First-principles data

Within r²SCAN and r²SCAN+rVV10, In3AsP2 in #9 is found to have a largest Pockels coefficient of 3.15 pm/V, a largest n3r of 107 pm/V and a largest n3r over the permittivity along the field of 7.97 pm/V.

Within r²SCAN, Ag3Ge5P6 in #217 is found to have a largest Pockels coefficient of 0.59 pm/V, a largest n3r of 37.0 pm/V, a largest n3r over the permittivity along the field of 2.05 pm/V and a refractive index of 3.966.

AuAgBaGeS4 in #5 was studied in r²SCAN and r²SCAN+rVV10, where its largest Pockels coefficient equals 6.42 pm/V, its largest n3r equals 94.8 pm/V and its largest n3r over the permittivity along the field equals 8.69 pm/V.

Within r²SCAN and r²SCAN+rVV10, SnAu2S3 in #36 is found to have a largest Pockels coefficient of 2.06 pm/V, a largest n3r of 38.3 pm/V and a largest n3r over the permittivity along the field of 4.34 pm/V.

Within r²SCAN and r²SCAN+rVV10, ordered CdSe0.2S0.8 in #160 is found to have a largest Pockels coefficient of 3.84 pm/V, a largest n3r of 52.1 pm/V and a largest n3r over the permittivity along the field of 5.72 pm/V.

Within r²SCAN, Zn2MgSe3 in #9 is found to have a largest Pockels coefficient of 2.23 pm/V, a largest n3r of 29.5 pm/V and a largest n3r over the permittivity along the field of 3.46 pm/V.

Within r²SCAN, AgBS2 in #4 is found to have a largest Pockels coefficient of 6.08 pm/V, a largest n3r of 105 pm/V and a largest n3r over the permittivity along the field of 11.8 pm/V.

GaAlP2 in P-4m2 was studied in r²SCAN, where its largest Pockels coefficient equals 1.30 pm/V, its largest n3r equals 31.4 pm/V and its largest n3r over the permittivity along the field equals 3.00 pm/V.

ordered Mg0.5Zn0.5F2 in #30 was studied in r²SCAN, where its largest Pockels coefficient equals 0.42 pm/V, its largest n3r equals 1.35 pm/V and its largest n3r over the permittivity along the field equals 0.21 pm/V.

scheelite-type ReKO4 was studied in r²SCAN, where its largest Pockels coefficient equals 0.00 pm/V, its largest n3r equals 0.00 pm/V and its largest n3r over the permittivity along the field equals 0.00 pm/V.

Al2ZnSeS3 in #1 was studied in r²SCAN, where its largest Pockels coefficient equals 2.11 pm/V, its largest n3r equals 23.2 pm/V and its largest n3r over the permittivity along the field equals 2.98 pm/V.

Y3MgAlS7 in P63 was studied in r²SCAN, where its largest Pockels coefficient equals 1.80 pm/V, its largest n3r equals 26.7 pm/V and its largest n3r over the permittivity along the field equals 1.83 pm/V.

Within r²SCAN and r²SCAN+rVV10, Sr2Ca2SbAsO in I4mm is found to have a largest Pockels coefficient of 2.21 pm/V, a largest n3r of 43.3 pm/V and a largest n3r over the permittivity along the field of 2.48 pm/V.

Within r²SCAN, Zr6O11 in #25 is found to have a largest Pockels coefficient of 11.9 pm/V, a largest n3r of 184 pm/V and a largest n3r over the permittivity along the field of 2.78 pm/V.

Cd3Se2S in #9 was studied in r²SCAN and r²SCAN+rVV10, where its largest Pockels coefficient equals 4.21 pm/V, its largest n3r equals 64.5 pm/V and its largest n3r over the permittivity along the field equals 6.73 pm/V.

In2ZnSe4 in #111 was studied in r²SCAN and r²SCAN+rVV10, where its largest Pockels coefficient equals 4.79 pm/V, its largest n3r equals 86.6 pm/V and its largest n3r over the permittivity along the field equals 8.18 pm/V.

TiBi2CaO6 in #146 was studied in r²SCAN, where its largest Pockels coefficient equals 13.5 pm/V, its largest n3r equals 174 pm/V and its largest n3r over the permittivity along the field equals 6.63 pm/V.

Within r²SCAN, hexagonal SmPO4 is found to have a largest Pockels coefficient of 0.07 pm/V, a largest n3r of 0.33 pm/V and a largest n3r over the permittivity along the field of 0.05 pm/V.

ordered Mg0.8Cd0.2Te in #156 was studied in r²SCAN and r²SCAN+rVV10, where its largest Pockels coefficient equals 1.80 pm/V, its largest n3r equals 22.4 pm/V and its largest n3r over the permittivity along the field equals 2.91 pm/V.

beta-AlCuCl4 was studied in r²SCAN and r²SCAN+rVV10, where its largest Pockels coefficient equals 0.79 pm/V, its largest n3r equals 4.20 pm/V and its largest n3r over the permittivity along the field equals 0.93 pm/V.

CrBi2O6 in #41 was studied in r²SCAN, where its largest Pockels coefficient equals 19.1 pm/V, its largest n3r equals 295 pm/V and its largest n3r over the permittivity along the field equals 3.49 pm/V.

Within r²SCAN, tetragonal Na3SbS4 in #114 is found to have a largest Pockels coefficient of 4.55 pm/V, a largest n3r of 40.6 pm/V and a largest n3r over the permittivity along the field of 3.62 pm/V.

CuNd3GeS7 in #173 was studied in r²SCAN, where its largest Pockels coefficient equals 0.94 pm/V, its largest n3r equals 16.7 pm/V and its largest n3r over the permittivity along the field equals 1.00 pm/V.